Calculated properties

Bi2NiO6 in P42/mnm; r2SCAN+U (on a learned potential's structures, which DFT didn't relax again where its forces were small, with any size correction from that potential's own relaxations); activation barrier for oxygen vacancy migration in three dimensions 1.18 eV